According to r²SCAN+U+rVV10, C3H8CoN2O6 [P212121, orthorhombic] has an energy above hull of 172 meV/atom and a density of 1.90 g/cm³.

At the r2SCAN meta-GGA level, In7MgBa2 [P-4m2, tetragonal] shows a permittivity at 633 nm (ε1) of -2.4 and a permittivity at 633 nm (ε2) of 24.